Simulation summary

## tetragonal Zr2Sn [I4/mcm]
r²SCAN results
resistivity from phonons at 300 K (in the basal plane): 41.27 μΩ cm
resistivity from phonons at 300 K (along c): 18.64 μΩ cm
electron-phonon coupling constant λ: 0.260
electrons' mean free path at 300 K: 8.379 nm